Simulation summary

ZrMoSe₃Te in #156 | rVV10 | incompressibility: 37 GPa
Nb₅GaGe₂ in #140 | DFT (r2SCAN) | ε′(633 nm): 3.4 | dielectric loss factor ε″ at 633 nm wavelength: 24
Th₃As₄ in #220 | r2SCAN+rVV10 | incompressibility: 105 GPa
Ti6AlC4 in Cmcm | DFT (r2SCAN) | plasma energy ħω_p: 3.13 eV | v_F,rms: 3.31 ×10⁵ m/s | ρλ: 17.7 ×10⁻¹⁶ Ω m² | lowest plasma frequency ω_p: 2.56 eV | largest principal value of ω_p: 3.91 eV | resistivity × MFP along the best axis: 12.1 ×10⁻¹⁶ Ω m²
zincochromite (ZnCr₂O₄), T = 600 K | r2SCAN+U | median free path of the heat carriers: 92 nm | median group velocity of heat-carrying phonons: 3.7 km s⁻¹ | median relaxation time of heat-carrying phonons: 21 ps
ZrTe₂.₂₅S₀.₇₅ in #11, disordered solid solution | r2SCAN+rVV10 | E_mix: 44.3 meV atom⁻¹ | interaction parameter Ω: 0.315 eV per shared site | ρ_calc: 5.91 g/cc | relative excess volume V^E/V_Vegard: 3.9 %
TlCr₃S₅ in #12 | r2SCAN and HSE06 | position of the strongest infrared absorption band: 303 cm-1 | I_IR of the strongest band: 616 km/mol | summed IR intensity ΣI_IR: 3030 km/mol | ω_LO,max: 388 cm-1
V₄O₉ in #62 | r2SCAN+U | spin polarization of the current: 100 %
NbMoS₄ in #160 | HSE06+D3(BJ) (remark: doubtful: the average over energy may be far from the value at the Fermi level itself, and can even change the other way) | DOS near E_F (about ±0.2 eV): 0.319 states/eV per atom
NaMnCrF₆ in #150, T = 600 K | r2SCAN+U | κ_L,a: 1.5 W/m·K | lattice thermal conductivity κ_l in the b direction: 1.5 W/m·K | κ_L,c: 1.1 W/m·K
La₃ScP₅ in #193 | DFT (r2SCAN) | average volume per atom: 22.2 A^3/atom
Ca₄P₂Te in #122, (1 1 0) facet, terminated by a half-occupied layer of Ca, with P, Ca, Te, Ca, P, 2 Ca and P beneath | r2SCAN+rVV10 | shift of the outer Ca atoms toward the vacuum, relative to the slab midplane: -0.16 Å
Ca(OH)Cl in #186 | DFT (r2SCAN) | second-order elastic constant C11: 87.9 GPa | second-order elastic constant C12: 37.4 GPa | second-order elastic constant C13: 30.0 GPa | second-order elastic constant C33: 56.4 GPa | second-order elastic constant C44: 20.6 GPa
Ca2RhAgN in P4/mmm | DFT (r2SCAN) | T_c assuming an effective Coulomb repulsion μ* of 0.10: 0.00 K | T_c assuming an effective Coulomb repulsion μ* of 0.16: 0.00 K
RaSrBr₄ in #166 | DFT (r2SCAN) | unit-cell edge length a: 5.434 Å | c-axis lattice parameter: 26.39 Å | ρ_calc: 4.675 g/cc | mean nearest-neighbour (NN) spacing: 3.237 Å | mean Sr–neighbor distance (8 nearest neighbors): 3.252 Å
K₂SrCdSb₂ in #26 | HSE06 with spin–orbit coupling | intrinsic σ/τ at 600 K: 0.0023 ×10¹⁸ per Ω m s | intrinsic σ/τ at 900 K: 0.044 ×10¹⁸ per Ω m s